Simulation summary

IrNiTa₄ (space group I422) | r2SCAN | resistivity–mean free path product along the worst axis 15.0 ×10⁻¹⁶ Ω m²
Ba₃CaZn₃ (space group Cmcm) | r2SCAN | resistivity–mean free path product along the worst axis 42.1 ×10⁻¹⁶ Ω m²
B₂Fe₂Nb (space group I4/mmm) | r2SCAN | resistivity–mean free path product along the worst axis 21.7 ×10⁻¹⁶ Ω m²
CuMg₂Zr (space group P4mm) | r2SCAN | resistivity–mean free path product along the worst axis 15.8 ×10⁻¹⁶ Ω m² | charge-current spin polarization Pj -5 %
Au₂Ga₄Hf₃ (space group C2/m) | r2SCAN | resistivity–mean free path product along the worst axis 26.0 ×10⁻¹⁶ Ω m²
AsCu₅Ni₆ (space group Immm) | r2SCAN | resistivity–mean free path product along the worst axis 16.1 ×10⁻¹⁶ Ω m²
hexagonal Laves phase Fe₂Hf | r2SCAN | resistivity–mean free path product along the worst axis 23.1 ×10⁻¹⁶ Ω m² | charge-current spin polarization Pj 30 %
Cu₉Mg₂Sc (space group R3̄m) | r2SCAN | resistivity–mean free path product along the worst axis 14.2 ×10⁻¹⁶ Ω m²
Cu8TeS4 (space group Cm) | r2SCAN | resistivity–mean free path product along the worst axis 242 ×10⁻¹⁶ Ω m²
Mg₂RhTe (space group Cmcm) | r2SCAN | resistivity–mean free path product along the worst axis 37.2 ×10⁻¹⁶ Ω m²
BCa₂Ir₂Si₂ (space group C2/m) | r2SCAN | resistivity–mean free path product along the worst axis 57.7 ×10⁻¹⁶ Ω m²
ordered LaSb₀.₈As₀.₂ (space group I4/mmm) | r2SCAN+rVV10 | resistivity–mean free path product along the worst axis 276 ×10⁻¹⁶ Ω m²
SrRuO3 (space group C2221) | r2SCAN | resistivity–mean free path product along the worst axis 72.6 ×10⁻¹⁶ Ω m²
PdSrZn₁₁ (space group C2/m) | r2SCAN | resistivity–mean free path product along the worst axis 15.1 ×10⁻¹⁶ Ω m²
SrAg6Zn2 (space group P4/mmm) | r2SCAN | resistivity–mean free path product along the worst axis 19.0 ×10⁻¹⁶ Ω m²
Ag₃Ga₂La₄ (space group P3̄m1) | r2SCAN | resistivity–mean free path product along the worst axis 26.4 ×10⁻¹⁶ Ω m²